Q: What does r2SCAN+D4 give for Ca2MgO3 [Immm] (at 3 GPa)?
A: The lowest zone-centre optic mode frequency (negative when imaginary) is 79.70 cm⁻¹, the ε_∞ (isotropic average) is 3.442 and the direction-averaged n(0) is 1.855.